We ran HSE06 on Pd2Cu (I4/mmm) and found that its volume of the conventional unit cell (6 atoms) is 84.01 Å³.
We ran r2SCAN on rock-salt TiN (Fm-3m) and found that its volume of the conventional unit cell (Z = 4) is 75.82 Å³.